Calculated properties

Zr6CuSn2 in P-62m
functional: r2SCAN+rVV10
cell volume V: 194.5 Å³
number of atoms in the cell: 9

KRbMg2Ag2Te4 in C222
functional: hybrid DFT (HSE06)
cell volume V: 640.2 Å³
number of atoms in the cell: 20

K₃SmAs₂S₈ in C2/c, monoclinic
functional: B3LYP
cell volume V (56 atoms): 1733 Å³

LuBiO3 in R3c
functional: hybrid DFT (HSE06)
cell volume V (hexagonal axes, Z = 6): 472.2 Å³

ZrPdPtIn in F-43m
functional: DFT (r2SCAN)
cell volume V (16 atoms): 286.6 Å³
volume per atom: 17.91 Å³

Ta₂N in P6₃/mmc, hexagonal
functional: TM
cell volume V (Z = 2): 80.18 Å³

Ca₂Ir₃Si in R3̄m, rhombohedral
functional: DFT (r2SCAN)
cell volume V (hexagonal axes, 18 atoms): 311.1 Å³

Al₅P₄As in Imm2, orthorhombic
functional: DFT (r2SCAN)
cell volume V: 418.7 Å³
number of formula units Z: 2